Simulation summary

Compound; Space group; Functional; Remark; Magnetic moment [μB per formula unit]
HfZrVSe6; P3m1, trigonal; GGA-PBEsol; another spin order may be lower; 1.87
Ba3FeNb2O9; P-3m1, trigonal; r²SCAN; other calculations of this phase find no net moment; 4.00
LiAuTe; F-43m, cubic; r2SCAN+rVV10; -; 0.00
HfTeO5; C2/c, monoclinic; HSE06; -; 0.00
BiGaO3; Pm; optB86b-vdW; -; 0.00
CrMoO4; Cmm2, orthorhombic; r²SCAN; -; 0.00
MgV2N3; R-3m, rhombohedral; r²SCAN; the magnetic order is undecided; 0.00
CaGa2Al2; I4/mmm; GGA-PBE; -; 0.00
Pt2O3; Ama2, orthorhombic; r²SCAN; the magnetic order is undecided; 1.11
clinopyroxene SrCoGe2O6; -; r2SCAN+rVV10; other calculations of this phase find no net moment; 3.0
Na2Li2Sn3S8; P-4; r²SCAN; -; 0.00
LiV(HPO4)2; P21212; r2SCAN+U; -; 2.00
CuZnP2O7; P2_1/c, monoclinic; r2SCAN+U; -; 0.00
NiCoO2; R-3m, rhombohedral; r²SCAN; -; 1.0
tetragonal scheelite BiVO4; -; HSE06; -; 0.00
Li2CaRh4Ge2; I4/mmm; r²SCAN; -; 0.00
As2Te3; P2_1/c, monoclinic; r2SCAN+D4; -; 0.00
Ir2O3F; P2/m, monoclinic; r²SCAN; -; 0.00
BaPdSe2S4; P4_2/m, tetragonal; r2SCAN+rVV10; -; 0.00
NiMn2O6; P-31m, trigonal; GGA-PBE; -; 0.00
NaZnVO4; I-4, tetragonal; r²SCAN; -; 0.00
LiLaO2; P4/mmm; r2SCAN+U; -; 0.00
LiPSe2; Cc, monoclinic; HSE06; -; 0.00
RbKVF6; P2_1, monoclinic; r²SCAN; another spin order may be lower; 1.00